Computed values

Calculations on Cs$_{4}$NaPbNS$_{3}$ (P2$_{1}$/c) with r²SCAN yield a net spin moment of 0.00 μB/atom. Calculations on NaLiVF$_{6}$ (P312) with vdW-DF-cx yield a net spin moment of 0.11 μB/atom. With r²SCAN+U+rVV10, we obtain for CuMnCl$_{5}$ (C2/c) a net spin moment of 0.43 μB/atom. With PBEsol, we obtain for MnFe$_{3}$PtNi$_{3}$ (P$\bar{4}$m2) a net spin moment of 0.02 μB/atom. With r²SCAN, we obtain for BaMn$_{2}$P$_{2}$ (I4/mmm) a net spin moment of 0.00 μB/atom. With r²SCAN+U, we obtain for Ba$_{3}$ScMo$_{2}$O$_{9}$ (Cm) a net spin moment of 0.00 μB/atom. Calculations on TlInNpCl6 (P42nm) with r²SCAN+U yield a net spin moment of 0.33 μB/atom. With r²SCAN, we obtain for Ba$_{2}$Ir$_{9}$Al$_{9}$ (P4/nmm) a net spin moment of 0.00 μB/atom.